First-principles data

- Hf5Sb3 (Fmmm), neutral Hf vacancy (4-fold site), 32-atom cell: hybrid DFT (HSE06) N(E) within ~0.4 eV of E<sub>F</sub> 0.410 states/eV per atom